Computed values

- Ca1 F2 (Fm-3m), Y substituting for Ca (YCa): hybrid DFT (HSE06) (remark: shallow levels aren't counted) most positive stable charge state 1 e
- wurtzite GaN (P63mc), N self-interstitial (N(i)): hybrid DFT (HSE06) (remark: shallow levels aren't counted) most positive stable charge state 3 e, min. stable charge state -1 e
- monoclinic HfO2, Zr substituting for Hf complexed with the O self-interstitial (Zr(Hf)–O(i)): hybrid DFT (HSE06) (remark: shallow levels aren't counted) most positive stable charge state 2 e, min. stable charge state -2 e
- Ga1 In1 O4 Zn1 (P2/m), Sn substituting for In complexed with a missing Ga atom (SnIn–VGa), ordered alloy structure: hybrid DFT (HSE06) (remark: Sn_In–v_Ga(+3) can rearrange into a lower defect; the host may rearrange around Sn_In–v_Ga(+3); shallow levels aren't counted) most positive stable charge state 3 e
- beta-Ga2O3, Al substituting for Ga complexed with Fe substituting for Ga (AlGa–FeGa): hybrid DFT (HSE06) (remark: shallow levels aren't counted) most positive stable charge state 1 e, min. stable charge state -1 e
- hexagonal La2O3 (P-3m1), Ge on La's site next to interstitial H: hybrid DFT (HSE06) (remark: shallow levels aren't counted) most positive stable charge state 2 e
- sapphire (Al2O3), Ca substituting for Al complexed with Ga substituting for Al (CaAl–GaAl): hybrid DFT (HSE06) (remark: shallow levels aren't counted) most positive stable charge state 2 e